Computed values

AgBr6Co2Tl (space group C2/c) / r2SCAN+U+rVV10 / mean Bader basin volume (Tl) 30.8 Å³ / mean Bader basin volume (Ag) 21.1 Å³ / mean Bader basin volume (Co) 13.9 Å³ / mean Bader basin volume (Br) 35.2 Å³
ordered CuIn0.5Ga0.5O2 (space group P-3m1), hole carriers / HSE06 + spin-orbit coupling / Seebeck coefficient at 600 K (doping 1e+18 per cm³) 845 μV/K / Seebeck coefficient at 600 K (doping 1e+19 per cm³) 646 μV/K / Seebeck coefficient at 600 K (doping 1e+20 per cm³) 448 μV/K / Seebeck coefficient at 600 K (doping 1e+21 per cm³) 249 μV/K
BeMg4Te5 (space group I-4) / PET-MAD-S 1.6 (machine-learned potential) / bulk modulus 38 GPa
HgBH3Te (space group P31) / r2SCAN+rVV10 / energy of formation 0.01 eV/atom
CHf3Zr3 (space group P1) / HSE06 / density of states within about 0.4 eV of the Fermi level 0.553 states/eV per atom / energy of mixing from Hf6C and Zr6C in the P-31m structure 0.251 meV/atom
SrPbAl4O8 (space group Pm), temperature: 300 / Boltzmann equation in PET-MAD, on a structure that the potential relaxed and DFT didn't / share of the lattice thermal conductivity that is tunnelling between modes at 300 K by the Boltzmann equation in a learned potential 31.69 % / share of the heat-carrying phonons' scattering that is by four-phonon collisions at 300 K by the Boltzmann equation in a learned potential 10.0 % / free path beyond which half of the heat is carried at 300 K by the Boltzmann equation in a learned potential 2.3 nm / lattice thermal conductivity along a at 300 K by the Boltzmann equation in a learned potential 1.82 W/(m K) / lattice thermal conductivity along b at 300 K by the Boltzmann equation in a learned potential 2.10 W/(m K) / lattice thermal conductivity along c at 300 K by the Boltzmann equation in a learned potential 1.71 W/(m K)
Cr2MnNa3S6 (space group C2/m) / r2SCAN / mean Bader basin volume (Na) 8.9 Å³ / mean Bader basin volume (Mn) 10.2 Å³ / mean Bader basin volume (Cr) 9.8 Å³ / mean Bader basin volume (S) 26.7 Å³
AlCaF6Li (space group P-31c) / PBE0 / bulk modulus 70 GPa
AuLa2 (space group C2/m) / r2SCAN / states at the Fermi level per eV per atom of its element (La 5d) 0.92 / states at the Fermi level per eV per atom of its element (La 4f) 0.094 / states at the Fermi level per eV per atom of its element (Au 5d) 0.053
FeO6Ra2W (space group I4/mmm) / r2SCAN+U shifted to the HSE06 gap / calculated onset above band gap 0.62 eV / onset of direct absorption at 10 per μm 3.46 eV / direct absorption at 589 nm 0.00 per μm / efficiency of an ideal solar cell 0.5 μm thick by direct absorption 3.8 %
Ge3La2Zn6 (space group P-62m) / r2SCAN + spin-orbit coupling (remark: The undoped crystal's own electrons and holes change the coefficient by 10 μV/K or more up to 10²⁰ per cm³ at 300 K, up to 10²⁰ at 600 K and up to 10²¹ at 900 K, and the second set's often at heavier doping and lower temperature too. Those values, of which some even have their sign reversed, hang on the overlap, and on giving electrons and holes the same relaxation time. r2SCAN can close a real gap. HSE06 gives these bands no gap) / undoped conductivity over relaxation time (300 K) 39 ×10¹⁸ per Ω m s / undoped conductivity over relaxation time (600 K) 43 ×10¹⁸ per Ω m s / undoped conductivity over relaxation time (900 K) 49 ×10¹⁸ per Ω m s
F6NiSn2 (space group C2/c) / r2SCAN+U / mean Bader charge (Ni) 1.50 e / mean Bader charge (Sn) 1.62 e / mean Bader charge (F) -0.79 e
Br12CSc7 (space group R3) / HSE06 / sizes of the largest moments within atomic spheres (Sc) 0.38 μB
AlCuPd2 (space group P4/mmm) / PBEsol / bulk modulus 182 GPa
ordered Rb0.2Na0.8I (space group C2/m), (100) surface plane, 13.4 Å slab / LDA (remark: doubtful: it includes the strain energy of another functional's geometry) / surface energy 0.29 J/m2
GeO8Sc4 (space group C2/m) / PBEsol / mean electron mass 0.82 m_e